With r2SCAN, we obtain for amorphous Si0.87Zr0.13O0.918N0.721 (remark: a learned potential made the glass) a static k value of 7.397.